Simulation summary

Crystal	Symmetry	System	Method	Remark	Result
As2SeS2	P21/c	Ge on As's site, site 4e at 0.29 0.67 0.98, in the growth that favours it most	r2SCAN+rVV10 with HSE06 band edges	-	formation energy at the VBM for charge state +1 0.73 eV; formation energy at the VBM for charge state 0 1.07 eV; formation energy at the VBM for charge state -1 1.80 eV
CdCsP₃O₉	Pnma	oxygen monovacancy (V_O), Wyckoff position 4c at (0.36, 0.25, 0.57), growth conditions giving the defect its lowest formation energy	r2SCAN with HSE06 band edges	further charges may be stable	formation energy at the VBM for charge state +1 -0.99 eV; formation energy at the VBM for charge state 0 1.07 eV
alpha-divanadium pentoxide	-	chlorine on the oxygen site (Cl_O), 4e site, x = 0.25, y = 0.1, z = 0.49, in the growth limit that most favours the defect	r2SCAN+rVV10 with HSE06 band edges	further charges may be stable	formation energy at the VBM for charge state 0 1.75 eV
SbO₂F	Cc	antisite oxygen on the fluorine sublattice (O_F), at the chemical potentials of the host's decomposition phases	r2SCAN with HSE06 band edges	further charges may be stable	formation energy at the VBM for charge state 0 1.52 eV; formation energy at the VBM for charge state -1 3.05 eV
cubic barium zirconium oxide	-	zirconium interstitial (Zrᵢ), growth conditions giving the lowest defect formation energy	r2SCAN with HSE06 band edges	further charges may be stable	formation energy at the VBM for charge state -2 15.93 eV
Al₃AgAs₂Se₂	P4̄m2	magnesium on the aluminum site (Mg_Al), 2f (0.5, 0.5, 0.26), growth limit minimizing the defect's ΔHf	r2SCAN with HSE06 band edges	-	formation energy at the VBM for charge state 0 1.64 eV; formation energy at the VBM for charge state -1 1.78 eV
kesterite Cu2ZnGeS4	I-4	Fe on Zn's site, in the growth that favours it most	r2SCAN with HSE06 band edges	-	formation energy at the VBM for charge state +2 0.42 eV; formation energy at the VBM for charge state +1 -0.46 eV; formation energy at the VBM for charge state 0 -0.03 eV; formation energy at the VBM for charge state -1 1.70 eV; formation energy at the VBM for charge state -2 4.24 eV
AgBa₂Si₃	Fddd	gallium on the silicon site (Ga_Si), 32h position, fractional coordinates 0.11, 0.3, 0.88, optimal growth conditions for forming this defect	r2SCAN with HSE06 band edges	-	formation energy at the VBM for charge state 0 0.40 eV; formation energy at the VBM for charge state -1 0.46 eV